| formula | space group | method | result |
|---|---|---|---|
| NiYSb | F-43m | r²SCAN | volume of the unit cell (12 atoms) 253.9 Å³ |
| MoNbSiGe3 | Amm2 | r²SCAN | cell volume V (12 atoms) 182.6 Å³ |
| MgBeSi2AsP3 | P1 | GGA-PBEsol | volume of the conventional unit cell 153.8 Å³; number of formula units Z 1; volume per atom 19.22 Å³ |
| AgTi | P4/mmm | GGA-PBEsol | cell volume V (2 atoms) 32.52 Å³; volume per atom 16.26 Å³ |
| orthorhombic PtSi | Pnma | GGA-PBEsol | volume of the unit cell 119.1 Å³; number of atoms in the cell 8 |
| RbBeP | Pnma | r2SCAN+rVV10 | conventional cell volume 290.4 Å³; number of atoms in the cell 12 |
| In4Ga2P3Sb3 | Pmm2 | PET-MAD-S 1.6 (machine-learned potential) | cell volume 336.6 Å³; number of formula units Z 1; volume per atom 28.05 Å³ |
| AlInSe2S | Cmc21 | r2SCAN+rVV10 | unit cell volume (Z = 4) 491.6 Å³; volume per atom 24.58 Å³ |
| CuPtLa2 | Amm2 | r²SCAN | volume of the unit cell (8 atoms) 202.2 Å³ |
| tetragonal BaC2 | I4/mmm | BLYP | unit-cell volume (Z = 2) 146.0 Å³; volume per atom 24.34 Å³ |
| TaHfSr2O6 | P4/mmm | r2SCAN+rVV10 | cell volume 134.1 Å³; number of formula units Z 1 |
| LiFe2NbO6 | R-3 | r2SCAN+U | unit cell volume (hexagonal axes) 341.4 Å³; number of atoms in the cell 30 |
| antifluorite K2O | - | HSE | cell volume (Z = 4) 261.6 Å³ |
| Ge2BiSbTe2Se3 | Cm | PET-MAD-S 1.6 (machine-learned potential) | unit cell volume 535.5 Å³; number of formula units Z 2; volume per atom 29.75 Å³ |
| B2 HgLa | - | GGA-PBE | cell volume 60.02 Å³; number of atoms in the cell 2 |
| AlZnTiHf | P4mm | r²SCAN | cell volume V (4 atoms) 68.04 Å³; volume per atom 17.01 Å³ |
| Ga2CaTe4 | Cccm | AM05 | volume of the unit cell 873.3 Å³; number of atoms in the cell 28 |
| InAlPAs | P3m1 | MACE-MPA-0 (machine-learned potential) | volume of the unit cell 99.02 Å³; number of formula units Z 1; volume per atom 24.76 Å³ |
| B2NP | R3m | GGA-PBEsol | unit cell volume (hexagonal axes) 104.5 Å³; number of atoms in the cell 12 |
| Hf3Ta2S2Se8 | Cm | r2SCAN+D3(BJ) | conventional cell volume (Z = 2) 700.3 Å³; volume per atom 23.34 Å³ |
| Ba2P2O7 | C2/m | MACE-MPA-0+D3(BJ) (machine-learned potential) | conventional cell volume 371.3 Å³; number of formula units Z 2 |
| GaCu2Sr | R-3m | PET-MAD-S 1.6 (machine-learned potential) | volume of the unit cell (hexagonal axes, 12 atoms) 248.3 Å³ |
| SnIn2PdAu4 | Pmm2 | PET-OMat-S (machine-learned potential) | unit cell volume 166.2 Å³; number of atoms in the cell 8 |
| NiAs-type ScTe | P63/mmc | SCAN | unit-cell volume (Z = 2) 102.7 Å³; volume per atom 25.67 Å³ |